Q: What does r2SCAN shifted to the HSE06 gap give for Tb3FeAlS7 [No. 173]?
A: The long-wavelength index of refraction is 2.40, the ion-clamped dielectric constant is 5.74, the n at 589 nm is 2.49, the long-wavelength birefringence is 0.039, the Δn(589 nm) is 0.058 and the E_onset (direct absorption, α = 1/μm) is 2.85 eV.

Q: What does r2SCAN shifted to the HSE06 gap give for Ba5Ho8Zn4O21 [No. 87]?
A: The long-wavelength index of refraction is 1.98, the ion-clamped dielectric constant is 3.91, the n at 589 nm is 2.01, the long-wavelength birefringence is 0.010, the Δn(589 nm) is 0.011 and the reciprocal dispersive power is 43.

Q: What does r2SCAN shifted to the HSE06 gap give for TlC4O2F2 [No. 2]?
A: The long-wavelength index of refraction is 1.86, the ion-clamped dielectric constant is 3.46, the n at 589 nm is 1.92, the long-wavelength birefringence is 0.265, the Δn(589 nm) is 0.303 and the reciprocal dispersive power is 21.

Q: What does r2SCAN shifted to the HSE06 gap give for CsUNbO6 [No. 14]?
A: The long-wavelength index of refraction is 1.84, the ion-clamped dielectric constant is 3.37, the n at 589 nm is 1.87, the long-wavelength birefringence is 0.085, the Δn(589 nm) is 0.075 and the reciprocal dispersive power is 30.

Task: estimate the r2SCAN+U+rVV10 shifted to the HSE06 gap result for TlIn2TiI6 [P1].
Answer: long-wavelength index of refraction 2.38, ion-clamped dielectric constant 5.67, n at 589 nm 2.61, long-wavelength birefringence 0.166, Δn(589 nm) 0.201 and E_onset (direct absorption, α = 1/μm) 1.89 eV

Q: What does r2SCAN shifted to the HSE06 gap + SOC give for LaTeCl [No. 129]?
A: The long-wavelength index of refraction is 2.74, the ion-clamped dielectric constant is 7.49, the n at 589 nm is 3.13, the long-wavelength birefringence is 0.176, the Δn(589 nm) is 0.340 and the E_onset (direct absorption, α = 1/μm) is 1.64 eV.

Task: estimate the r2SCAN shifted to the HSE06 gap result for Y2Cu2O2SeS [No. 99].
Answer: long-wavelength index of refraction 2.53, ion-clamped dielectric constant 6.42, n at 589 nm 2.69, long-wavelength birefringence 0.102, Δn(589 nm) 0.151 and E_onset (direct absorption, α = 1/μm) 2.60 eV

Q: What does r2SCAN+rVV10 shifted to the HSE06 gap give for K3NaU3S8 [No. 166]?
A: The long-wavelength index of refraction is 2.26, the ion-clamped dielectric constant is 5.12, the n at 589 nm is 2.58, the long-wavelength birefringence is 0.399, the Δn(589 nm) is 0.765 and the E_onset (direct absorption, α = 1/μm) is 2.48 eV.

Q: What does r2SCAN+rVV10 shifted to the HSE06 gap give for Pu2BrCl8 [P-1]?
A: The long-wavelength index of refraction is 2.27, the ion-clamped dielectric constant is 5.17, the n at 589 nm is 2.37, the long-wavelength birefringence is 0.714, the Δn(589 nm) is 0.887 and the E_onset (direct absorption, α = 1/μm) is 1.64 eV.

Q: What does r2SCAN shifted to the HSE06 gap give for Na3PaU2N6 [No. 12]?
A: The long-wavelength index of refraction is 2.36, the ion-clamped dielectric constant is 5.56, the n at 589 nm is 2.45, the long-wavelength birefringence is 0.409, the Δn(589 nm) is 0.457 and the reciprocal dispersive power is 17.

Task: estimate the r2SCAN+rVV10 shifted to the HSE06 gap result for defect chalcopyrite HgIn2Te4.
Answer: long-wavelength index of refraction 3.08, ion-clamped dielectric constant 9.48, n at 589 nm 3.75, long-wavelength birefringence 0.027, Δn(589 nm) 0.073 and E_onset (direct absorption, α = 1/μm) 1.36 eV
In experiments on HgIn2Te4 (defect stannite, I-42m), the electronic permittivity is 8.57 (single crystal, in the basal plane, 300 K, infrared reflectivity).

Q: What does r2SCAN shifted to the HSE06 gap give for Na2NiH4 [No. 139]?
A: The long-wavelength index of refraction is 1.81, the ion-clamped dielectric constant is 3.27, the n at 589 nm is 1.91, the long-wavelength birefringence is 0.049, the Δn(589 nm) is 0.153 and the reciprocal dispersive power is 7.4.

Q: What does r2SCAN+rVV10 shifted to the HSE06 gap give for NaOH·4H2O [C2]?
A: The long-wavelength index of refraction is 1.42, the ion-clamped dielectric constant is 2.02, the n at 589 nm is 1.43, the long-wavelength birefringence is 0.016, the Δn(589 nm) is 0.017 and the reciprocal dispersive power is 75.

Task: estimate the r2SCAN+rVV10 shifted to the HSE06 gap result for TlH3Cl6 [No. 160].
Answer: long-wavelength index of refraction 1.70, ion-clamped dielectric constant 2.88, n at 589 nm 1.75, long-wavelength birefringence 0.118, Δn(589 nm) 0.124 and reciprocal dispersive power 16

Task: estimate the r2SCAN+rVV10 shifted to the HSE06 gap result for CsNaCeCl6 [No. 163].
Answer: long-wavelength index of refraction 1.66, ion-clamped dielectric constant 2.77, n at 589 nm 1.72, long-wavelength birefringence 0.003, Δn(589 nm) 0.005 and reciprocal dispersive power 14

Q: What does r2SCAN+rVV10 shifted to the HSE06 gap give for C12H8F2N2O2 [No. 2]?
A: The long-wavelength index of refraction is 1.84, the ion-clamped dielectric constant is 3.38, the n at 589 nm is 1.93, the long-wavelength birefringence is 0.586, the Δn(589 nm) is 0.705 and the reciprocal dispersive power is 11.